LaBiO₂Se [P2₁/m] was studied in r2SCAN meta-GGA, where its convex hull distance ΔE_hull equals 48 meV per atom, its cohesive energy (E_coh) equals 5.08 eV atom⁻¹, its ρ equals 7.18 g/cm³ and its formation enthalpy with spin-orbit coupling equals -2.105 eV atom⁻¹.